MoN in P63/mmc by DFT (LDA) -> cell volume (8 atoms) 76.61 Å³
orthorhombic CaBi₂NbO₈ in Cmmm, orthorhombic by DFT (r2SCAN) -> unit cell volume 332.4 Å³, number of formula units Z 2